{"formula": "Sr2NdRuO6", "sg": "Pc", "xc": "PET-OMat corrected by r2SCAN, by thermodynamic integration", "ΔH_fus (DFT-corrected potential) [kJ/mol]": 126, "solid-to-liquid volume change predicted by a DFT-corrected ML potential [%]": 13.0, "melting temperature [K]": 1602}
{"formula": "SrCa2BiN", "sg": "P4/mmm", "xc": "r2SCAN+rVV10", "50 K vibrational entropy [J/(mol K)]": 22.5, "100 K vibrational entropy [J/(mol K)]": 63.5, "200 K vibrational entropy [J/(mol K)]": 128.0, "298 K vibrational entropy [J/(mol K)]": 172.5, "600 K vibrational entropy [J/(mol K)]": 256.0, "1000 K vibrational entropy [J/(mol K)]": 319.0}
{"formula": "CdCu₂GeTe₂Se₂", "sg": "C2", "xc": "r2SCAN+rVV10", "CV,m at 50 K [J/(mol K)]": 81.6, "CV,m at 100 K [J/(mol K)]": 144.8, "CV,m at 200 K [J/(mol K)]": 182.4, "CV,m at 298 K [J/(mol K)]": 191.2, "CV,m at 600 K [J/(mol K)]": 197.6, "CV,m at 1000 K [J/(mol K)]": 198.4}
{"formula": "VBr2", "sg": "P-3m1", "xc": "r2SCAN+U+rVV10", "50 K vibrational entropy [J/(mol K)]": 13.5, "100 K vibrational entropy [J/(mol K)]": 40.5, "200 K vibrational entropy [J/(mol K)]": 82.2, "298 K vibrational entropy [J/(mol K)]": 109.8, "600 K vibrational entropy [J/(mol K)]": 160.8, "1000 K vibrational entropy [J/(mol K)]": 198.9}
{"formula": "InNi₆Ta", "sg": "P4/mmm", "xc": "PBEsol+DMFT", "Sommerfeld constant [mJ/(mol K²)]": 3.216}
{"formula": "InRu₂Ta", "sg": "Fm3̄m", "xc": "PBEsol", "softest optical mode frequency at q = 0 (negative if unstable) [cm^-1]": 139.6, "mean coefficient of linear thermal expansion at T = 300 K [10⁻⁶/K]": 6.646, "Grüneisen coefficient at a temperature of 300 K": 1.950, "CP(T = 300 K) [J/(mol K)]": 95.56, "S(298.15 K) [J/(mol K)]": 129.20}
{"formula": "Au₅Ag₂Ba₄", "sg": "P2/m", "xc": "r²SCAN", "ΔE_hull [meV atom⁻¹]": 47, "atomisation energy per atom [eV atom⁻¹]": 3.46, "DOS at EF [per eV per atom]": 0.29, "γ_band [mJ/(mol K²)]": 7.5, "D_calc [g/cm3]": 8.77, "SOC-corrected formation energy [eV atom⁻¹]": -0.619}
{"formula": "Co₂CaSiP (100) surface", "sg": "I4mm", "case": "5.7 Å slab", "xc": "PBEsol+DMFT", "Sommerfeld constant [mJ/(mol K²)]": 13.435}